{"formula": "AgTlSiSe4", "sg": "I-4", "xc": "r2SCAN+SOC", "unit cell volume (Z = 2) [Å³]": 370.1}
{"formula": "Ni3Fe6TeO15", "sg": "R3c", "xc": "r2SCAN+U", "unit cell volume (hexagonal axes) [Å³]": 1545, "number of atoms in the cell": 150}
{"formula": "α-sodium antimony disulfide", "xc": "optB86b-vdW", "unit cell volume [Å³]": 378.4, "number of formula units Z": 4}
{"formula": "GaAlSb2", "sg": "P-4m2", "xc": "PET-MAD-S 1.6 (machine-learned potential)", "unit cell volume [Å³]": 117.0, "number of formula units Z": 1, "volume per atom [Å³]": 29.25}
{"formula": "Fe2Al", "sg": "I41/amd", "xc": "PET-OMat-S (machine-learned potential)", "unit cell volume [Å³]": 295.3, "number of formula units Z": 8}
{"formula": "Au3Ag2In", "sg": "P-6m2", "xc": "PET-OMAD-S (machine-learned potential)", "unit cell volume [Å³]": 106.1, "number of formula units Z": 1}
{"formula": "TlInO2", "sg": "Ima2", "xc": "DFT-PBEsol", "unit cell volume [Å³]": 291.8, "number of formula units Z": 4, "volume per atom [Å³]": 18.24}
{"formula": "FeMn3Zn4", "sg": "P4/mmm", "xc": "DFT-PBEsol", "unit cell volume [Å³]": 100.2, "number of formula units Z": 1}